Crystal  Symmetry  Case  Theory  Work function Φ [eV]
MnNb5  P4/mmm, tetragonal  (110) slab, thickness t = 9.0 Å  r2SCAN  4.43
Sb4SeS2  R-3m, rhombohedral  (10-17) slab  r2SCAN+D4  4.40
Zn2MgCa5  I4/mcm, tetragonal  (101) slab, terminated by Ca over Ca and Zn  r2SCAN  2.68
Zr2Si3  Pmmn, orthorhombic  (113) slab  r2SCAN  3.83
Ga2Co3Mn  P-3m1, trigonal  (0001) slab, terminated by a half-occupied layer of Ga over Co and Ga  r2SCAN  4.61
FeNbGe  Pnma, orthorhombic  (010) slab, thickness t = 7.6 Å  HSE06  4.44
IrLaMgGe2  I-4m2, tetragonal  (100) slab, thickness t = 8.3 Å  BEEF-vdW  3.61
SnNiSb2  Immm, orthorhombic  (001) slab, treated as non-magnetic  r2SCAN  4.32
Nb9O  P-3m1, trigonal  (11-20) slab  r2SCAN  4.49
Ta2Nb2CN3  P-3m1  (11-20) surface, 7.7 Å film  PBEsol  4.12
Al5CoFe4  P4/m, tetragonal  (120) slab  r2SCAN  4.43
ScAg8Zn2  C2/m  (110) surface, 11.9 Å film  LDA  4.24